compound	symmetry	method	result
InGaP₂(100) [zincblende (110)] on top of SrSe(100)	-	r2SCAN+rVV10 with HSE06 band edges	E_v(InGaP₂) - E_v(SrSe) 0.769 eV; E_c(InGaP₂) - E_c(SrSe) -0.390 eV
SrMg2Zn	Cmcm	r2SCAN meta-GGA	density of states at the Fermi energy 0.54 per eV per atom